DFT results

r2SCAN+rVV10 gives Cs2MnP2Se6 (P21/c) a bulk modulus of 19 GPa. r2SCAN gives Ba3SrMg (C2/m, #12) a bulk modulus of 10 GPa. r2SCAN predicts that Au2Pb3 (P63/mmc, #194) has a bulk modulus of 62 GPa. r2SCAN predicts that Sc2GeO5 (C2/c) has a bulk modulus of 129 GPa. r2SCAN gives Sc2Ti3Ga4 (P21/c, #14) a bulk modulus of 104 GPa. r2SCAN gives KBaPO4 (potassium barium phosphate) (Pnma, #62) a bulk modulus of 61 GPa. r2SCAN gives MgZr3N4 (I4/mmm, #139) a bulk modulus of 242 GPa. r2SCAN gives Ba2SrC6F5 (P3m1, #156) a bulk modulus of 104 GPa. PBEsol gives Fe6Pd8CoNi (Cmmm, #65) a bulk modulus of 199 GPa. r2SCAN+U predicts that ZnCo4Fe6GeO16 (Cm, #8) has a bulk modulus of 179 GPa. PBEsol gives LiBiO3 (lithium bismuthate) (R3c, #161) a bulk modulus of 97 GPa. r2SCAN gives RhPd2Pt9 (P4/mmm, #123) a bulk modulus of 246 GPa.